Calculated properties

## HfPbIn<sub>2</sub>O<sub>4</sub> (space group P-3m1, no. 164)
GGA-PBEsol results
volume of the unit cell: 163.0 Å³
number of atoms in the cell: 8

## CeLi<sub>8</sub>O<sub>6</sub> (space group R-3, no. 148)
HSE results
volume of the conventional unit cell (hexagonal axes, 45 atoms): 431.1 Å³
volume per atom: 9.580 Å³

## In<sub>2</sub>Pd<sub>3</sub>K (space group P6/mmm, no. 191)
GGA-PBEsol results
unit cell volume: 124.7 Å³
number of formula units Z: 1

## BaSrZrTiO6 (space group I-4)
SevenNet-0 (machine-learned potential) results
unit cell volume: 275.9 Å³
number of formula units Z: 2

## Au<sub>5</sub>S<sub>2</sub>Br (space group Cmme, no. 67)
r²SCAN+rVV10 results
volume of the unit cell: 778.2 Å³
number of formula units Z: 4

## SrCa3Ge2S8 (space group C2)
GGA-PBEsol results
unit-cell volume: 702.1 Å³
number of formula units Z: 2
volume per atom: 25.07 Å³

## BiNaS<sub>2</sub> (space group Ccc2, no. 37)
r²SCAN results
volume of the unit cell: 766.1 Å³
number of atoms in the cell: 32

## Nb2WCN2 (space group Amm2)
SevenNet-l3i5 (machine-learned potential) results
volume of the unit cell (Z = 2): 134.0 Å³

## Hf3C2N (space group Immm)
r²SCAN results
conventional cell volume: 146.4 Å³
number of formula units Z: 2
volume per atom: 12.20 Å³

## InRu<sub>6</sub>Hf<sub>5</sub> (space group Immm, no. 71)
r²SCAN results
unit cell volume: 401.5 Å³
number of atoms in the cell: 24

## PdV<sub>2</sub>Si<sub>2</sub> (space group Immm, no. 71)
GGA-PBEsol results
volume of the unit cell (Z = 2): 134.6 Å³
volume per atom: 13.46 Å³

## TaRuNiAl (space group F-43m)
GGA-PBEsol results
cell volume: 221.7 Å³
number of atoms in the cell: 16
volume per atom: 13.85 Å³

## Nb<sub>2</sub>W<sub>2</sub>STe<sub>7</sub> (space group Cm, no. 8)
rev-vdW-DF2 results
volume of the unit cell: 603.9 Å³
number of atoms in the cell: 24
volume per atom: 25.16 Å³

## AuPrGe (space group P6<sub>3</sub>mc, no. 186)
optPBE-vdW results
unit cell volume (6 atoms): 140.0 Å³
volume per atom: 23.34 Å³

## ordered Hg<sub>0.5</sub>Zn<sub>0.5</sub>Se (space group P2, no. 3)
MACE-MPA-0 (machine-learned potential) results
unit cell volume (12 atoms): 291.9 Å³

## ordered In<sub>0.2</sub>Al<sub>0.8</sub>Sb (space group R3m, no. 160)
PET-OMat-S (machine-learned potential) results
volume of the unit cell (hexagonal axes, 30 atoms): 942.3 Å³
volume per atom: 31.41 Å³

## AlGaInAs<sub>3</sub> (space group P3m1, no. 156)
optB88-vdW results
unit-cell volume: 311.6 Å³
number of atoms in the cell: 12

## TlNaCl<sub>4</sub> (space group P4/nbm, no. 125)
r²SCAN results
unit cell volume: 350.0 Å³
number of formula units Z: 2
volume per atom: 29.17 Å³

## PbCd<sub>2</sub>SSe<sub>2</sub> (space group I-4m2, no. 119)
r²SCAN results
unit cell volume: 370.4 Å³
number of atoms in the cell: 12

## FeV<sub>2</sub>S<sub>4</sub> (space group Pm, no. 6)
PET-OMat-S (machine-learned potential) results
unit-cell volume: 228.5 Å³
number of formula units Z: 2

## ordered Hf<sub>0.5</sub>Zr<sub>0.5</sub>O<sub>2</sub> (space group I-4m2, no. 119)
PET-OMat-S (machine-learned potential) results
volume of the unit cell: 172.4 Å³
number of atoms in the cell: 12
volume per atom: 14.37 Å³

## InScSSe (space group R3m, no. 160)
GGA-PBEsol results
unit cell volume (hexagonal axes): 274.9 Å³
number of formula units Z: 3

## SnGe<sub>3</sub>Se<sub>4</sub> (space group Pmmm, no. 47)
PET-OMAD-S (machine-learned potential) results
unit cell volume: 181.5 Å³
number of formula units Z: 1

## half-Heusler NiScSb (space group F-43m, no. 216)
WC results
unit-cell volume (Z = 4): 220.1 Å³

## zircon-type LuAsO<sub>4</sub>
PET-OMAD-S (machine-learned potential) results
volume of the unit cell: 313.4 Å³
number of formula units Z: 4
volume per atom: 13.06 Å³

## AlSCl (space group R3m, no. 160)
HSE06+D3 results
unit cell volume (hexagonal axes): 214.2 Å³
number of atoms in the cell: 9
volume per atom: 23.80 Å³

## LiTaSe2 (space group P-6m2)
r²SCAN results
cell volume (Z = 2): 156.9 Å³

## InY<sub>2</sub>N<sub>3</sub> (space group Pmmm, no. 47)
MACE-MPA-0 (machine-learned potential) results
conventional cell volume: 171.5 Å³
number of atoms in the cell: 12

## GaAlO3 (space group R-3)
LDA results
unit-cell volume (hexagonal axes): 267.4 Å³
number of atoms in the cell: 30
volume per atom: 8.913 Å³

## Cd<sub>2</sub>BaO<sub>3</sub> (space group P-3m1, no. 164)
GGA-PBEsol results
volume of the conventional unit cell (Z = 1): 91.11 Å³
volume per atom: 15.19 Å³

## BiSbSe<sub>3</sub> (space group R3m, no. 160)
PBE+D3(BJ) results
unit-cell volume (hexagonal axes): 406.7 Å³
number of formula units Z: 3

## Cd<sub>3</sub>Pd<sub>4</sub>Ca (space group I4/mmm, no. 139)
r²SCAN results
cell volume V (16 atoms): 282.9 Å³